According to DFT (r2SCAN), PaSbO4 (Cm) has a magnetic moment of 0.00 μB/formula unit.
At the hybrid DFT (HSE06) level, HoNiBi (F-43m) (remark: other calculations of this phase find no net moment) shows a magnetic moment per formula unit of 3.74 μB.
At the DFT (PBE) level, Mn2Fe4BP2 (Amm2) shows a magnetic moment per formula unit of 12.61 μB.
According to DFT (r2SCAN), C14 TiMn2 has a total magnetic moment per formula unit of 0.00 μB.
According to r2SCAN+U, K2BiCu3F12 (C2/m) has a net magnetic moment of 0.00 μB per formula unit.
According to r2SCAN+rVV10, Ba2Th5Si12 (P6/mmm) has a total spin moment per formula unit of 0.00 μB.
According to BEEF-vdW, Co2Ni (I41/amd) has a total spin moment per formula unit of 3.87 μB.
According to DFT (PBEsol), Mg2PdGa (Fm-3m) has a total spin moment of 0.00 μB per formula unit.
At the DFT (r2SCAN) level, KTa(PO4)2 (C2/m) shows a total magnetic moment of 0.00 μB per formula unit.
According to r2SCAN+rVV10, CsCu12Se12 (Fmmm) has a magnetic moment of 0.00 μB per formula unit.
According to r2SCAN+rVV10, Mg4CuAg3Sb4 (I-4c2) has a total magnetic moment of 0.00 μB/formula unit.
At the r2SCAN+U level, Li4Co3Sn3Sb2O16 (Cm) shows a total spin moment of 0.00 μB per formula unit.